Simulation summary

Compound, Space group, Functional, Result
cubic caesium lead bromide, "Pm-3m, cubic", r²SCAN, unit cell volume 210.1 Å³; number of formula units Z 1; volume per atom 42.02 Å³
Zr2In, "P63/mmc, hexagonal", MACE-MPA-0 (machine-learned potential), unit cell volume 134.1 Å³; number of atoms in the cell 6
YPdAuAg, I-4m2, r²SCAN+SOC, unit cell volume (Z = 2) 149.9 Å³
CdGaTe2I, Cm, r²SCAN+rVV10, unit cell volume 342.7 Å³; number of formula units Z 2; volume per atom 34.27 Å³